First-principles data

Tl2CsTeSe (space group P2_1/m) / r2SCAN+rVV10 / reflectance (450 nm): 29 % / reflectance (550 nm): 26 % / reflectance (633 nm): 28 % / reflectance (650 nm): 28 %
zircon-type hafnium silicate, vacancy–fluorine defect pair (VHf–FO) / HSE06 (remark: the host may rearrange around F_O–v_Hf(+1)) / metastable transition level above valence band (+1/0): 1.52 eV / metastable transition level below conduction band (+1/0): 5.72 eV
F-43m GaAs(111)A on R-3m RbSmO2(10-14), fit 2 / r2SCAN+rVV10 with HSE06 band edges (remark: 4f levels left out) / valence offset (film less substrate): 2.87 eV / conduction offset (film less substrate): -0.705 eV
AlGaCdSiAs4 (space group P222_1) / r2SCANh / volume: 23.3 Å³/atom
glassy Ge48Te34Se18 (at.%) / r2SCAN+rVV10 (remark: a learned potential made the glass; this method failed its lab check; its conductivities tend to be low) / Allen-Feldman thermal conductivity (600 K): 0.171 W/(m K)
magnesium palladium fluoride MgPd2F8 (space group C2/m) / r2SCAN / elastic constant (C44): 18.7 GPa / elastic constant (C55): 12.5 GPa / elastic constant (C66): 25.2 GPa / elastic constant (C15): -20.0 GPa / elastic constant (C25): 2.9 GPa / elastic constant (C35): -6.3 GPa
strontium palladium platinum boride Sr3PdPt6B2 (space group R-3m) / r2SCAN / field gradient Vzz (Pd): -11.2 ×10²¹ V/m² / field gradient's asymmetry (Pd): 0.00 / quadrupole coupling size (Pd): 179 MHz / highest NQR line (Pd): 53.6 MHz / field gradient's asymmetry (B): 0.00
C13H11CuN3O6 (space group P-1) / HSE06 / calculated band gap: 3.65 eV